formula, space group, functional, result
Hf-Ru-Fe compound Hf3Ru2Fe, P4/mmm, r²SCAN, unit cell volume (6 atoms) 98.55 Å³; volume per atom 16.42 Å³
CaK2P4O12, I-4, r²SCAN, unit cell volume (Z = 2) 533.1 Å³
Li3Ge4Br11, C2/m, r²SCAN+D4, conventional cell volume 995.8 Å³; number of atoms in the cell 36
La-Co-In compound La6Co2In, C2/m, r²SCAN, cell volume V 512.1 Å³; number of atoms in the cell 18; volume per atom 28.45 Å³
cesium sodium tantalum oxide (Cs3Na2TaO5), P-1, r²SCAN, volume of the unit cell 423.1 Å³; number of atoms in the cell 22
BiCs2SbO4, P1, PBEsol, unit-cell volume (24 atoms) 568.1 Å³; volume per atom 23.67 Å³
Li12Al13O26, P-1, r²SCAN, unit-cell volume 416.7 Å³; number of formula units Z 1
Sc-Ni-Zn-Sn compound ScNiZnSn, F-43m, PBEsol, volume of the conventional unit cell 255.7 Å³; number of formula units Z 4